{"formula": "triclinic IrV2S6", "sg": "P-1", "xc": "r2SCAN+rVV10", "elastic modulus c11 [GPa]": 165, "elastic modulus c12 [GPa]": 19.2, "elastic modulus c13 [GPa]": 30.3, "elastic modulus c22 [GPa]": 45.6, "elastic modulus c23 [GPa]": 39.7, "elastic modulus c33 [GPa]": 94.3}